Calculated properties

According to DFT (r2SCAN), Pd₈Ge (I4/mmm, No. 139) has a mass density of 11.49 g/cm^3, a decomposition energy (negative if stable) of 43 meV atom⁻¹, a cohesive energy per atom of 4.23 eV atom⁻¹ and a density of states at the Fermi energy of 1.17 per eV per atom.
At the DFT-PBEsol level, PbCu2O3 (Pmmn) shows a mass density of 7.642 g/cm^3, a nearest-neighbor distance averaged over all atoms of 1.962 Å, an a-axis length of 3.954 Å, a lattice constant b of 11.08 Å, a lattice constant c of 3.793 Å and an average distance from the Pb site to its 8 nearest neighbors of 2.731 Å.
At the DFT (r2SCAN) level, Cu2Al7 (P-31m) shows a mass density of 3.928 g/cm^3, a nearest-neighbor distance averaged over all atoms of 2.659 Å, an a-axis length of 4.873 Å, a lattice constant c of 6.494 Å and an average distance from the Cu site to its 12 nearest neighbors of 2.734 Å.
At the DFT (r2SCAN) level, BaLaO₂ (P6̄m2, No. 187) shows a mass density of 6.78 g/cm^3, a decomposition energy (negative if stable) of 148 meV atom⁻¹, a cohesive energy per atom of 5.77 eV atom⁻¹ and a density of states at the Fermi energy of 0.14 per eV per atom.
According to DFT-PBEsol, HfTi₄N (C2/c, No. 15) has a mass density of 6.91 g/cm^3, a decomposition energy (negative if stable) of 45 meV atom⁻¹ and a density of states at the Fermi energy of 0.75 per eV per atom.
According to DFT (r2SCAN), La3Rh2O7 (Cmc21) has a mass density of 7.34 g/cm^3, a decomposition energy (negative if stable) of 99 meV atom⁻¹, a cohesive energy per atom of 6.13 eV atom⁻¹ and a density of states at the Fermi energy of 0.13 per eV per atom.
According to DFT (r2SCAN), Ti₂(CN₂)₃ (R3̄c, No. 167) has a mass density of 2.77 g/cm^3, a decomposition energy (negative if stable) of 206 meV atom⁻¹, a cohesive energy per atom of 6.06 eV atom⁻¹ and a density of states at the Fermi energy of 0.29 per eV per atom.
At the DFT (r2SCAN) level, MgB₉N (R3̄m, No. 166) shows a mass density of 2.60 g/cm^3, a decomposition energy (negative if stable) of -67 meV atom⁻¹ and a cohesive energy per atom of 6.09 eV atom⁻¹. In the lab, it shows a density of 2.57 g/cm³ (trigonal, X-ray density from lattice parameters).
At the r2SCAN+rVV10 level, MgSn4Se5 (C2/m) shows a mass density of 5.74 g/cm^3 and a cohesive energy per atom of 3.53 eV atom⁻¹.
At the r2SCAN+rVV10 level, Sb4Se3S3 (Pmc21) shows a mass density of 5.26 g/cm^3, a decomposition energy (negative if stable) of 7 meV atom⁻¹ and a cohesive energy per atom of 3.15 eV atom⁻¹.
At the DFT (r2SCAN) level, Ba2PdAu3Sn4 (P-4m2) shows a mass density of 9.29 g/cm^3.
At the r2SCAN+rVV10 level, Se-As-Ge glass (31 at.% As and 30 at.% Ge, balance Se) (remark: a learned potential made the glass) shows a ρ of 4.618 g/cm^3, an elastic modulus of 26.509 GPa, a mean coordination number of 2.897, an average bond length of 2.444 Å and an E_form of -0.056 eV atom⁻¹.
According to r2SCAN+rVV10, tetragonal SiS₂ (no spin) has a mass density of 2.35 g/cm^3 and a cohesive energy per atom of 4.40 eV atom⁻¹. In the lab, SiS2 (Ibam) shows a cohesive energy of 4.21 eV per atom (heats of formation). In the lab, SiS2 (orthorhombic, Ibam) shows a density of 2.04 g/cm³.
According to DFT-PBEsol, Rh₅NiCu₄ (P3m1, No. 156) has a mass density of 10.94 g/cm^3, a nearest-neighbor distance averaged over all atoms of 2.563 Å, an a-axis length of 2.622 Å, a lattice constant c of 21.10 Å and an average distance from the Rh site to its 12 nearest neighbors of 2.627 Å.
At the r2SCAN+U level, SrBiCoSbO₆ (R3, No. 146) shows a mass density of 7.31 g/cm^3 and a decomposition energy (negative if stable) of 20 meV atom⁻¹.
At the DFT (r2SCAN) level, GaSi₃N₅ (Cm, No. 8) shows a mass density of 3.97 g/cm^3, a decomposition energy (negative if stable) of 137 meV atom⁻¹ and a cohesive energy per atom of 5.54 eV atom⁻¹.
At the r2SCAN+rVV10 level, amorphous Zn56Ge24In20 oxide (remark: a learned potential made the glass) shows a ρ of 5.52 g/cm^3.
At the DFT (r2SCAN) level, Li₄C₄Bi (R3̄m, No. 166) shows a mass density of 3.50 g/cm^3, a decomposition energy (negative if stable) of 71 meV atom⁻¹, a cohesive energy per atom of 4.57 eV atom⁻¹ and a density of states at the Fermi energy of 0.12 per eV per atom.
At the r2SCAN+rVV10 level, SiBZrON glass (20.8 at.% Si, 12.9 at.% B, 5.5 at.% Zr, 38.3 at.% O and 22.5 at.% N) (remark: a learned potential made the glass) shows a ρ of 2.815 g/cm^3, an elastic modulus of 93.977 GPa, an average number of nearest neighbors per cation of 3.870, an average bond length of 1.703 Å and an E_form of -2.153 eV atom⁻¹.
At the r2SCAN+rVV10 level, SrCaMgP₂ (Cmc2₁, No. 36) shows a mass density of 2.89 g/cm^3, a decomposition energy (negative if stable) of -20 meV atom⁻¹ and a cohesive energy per atom of 3.89 eV atom⁻¹.
According to DFT-PBEsol, HfMoFeCo₃Al₂ (Pmm2, No. 25) has a mass density of 9.12 g/cm^3, a decomposition energy (negative if stable) of 73 meV atom⁻¹ and a density of states at the Fermi energy of 0.46 per eV per atom.
According to DFT (r2SCAN), beta-Ca₃N₂ has a mass density of 2.72 g/cm^3, a decomposition energy (negative if stable) of 17 meV atom⁻¹ and a cohesive energy per atom of 4.10 eV atom⁻¹. Experiment gives Ca3N2 (cubic, Ia-3) a density of 2.54 g/cm³.
At the DFT (r2SCAN) level, ScCoGe (Pnma, No. 62) shows a mass density of 6.34 g/cm^3, a decomposition energy (negative if stable) of -50 meV atom⁻¹, a cohesive energy per atom of 4.90 eV atom⁻¹ and a density of states at the Fermi energy of 0.29 per eV per atom.
At the r2SCAN+rVV10 level, IrWO5 (P-1) shows a mass density of 9.76 g/cm^3, a decomposition energy (negative if stable) of 112 meV atom⁻¹, a cohesive energy per atom of 5.96 eV atom⁻¹ and a density of states at the Fermi energy of 0.29 per eV per atom.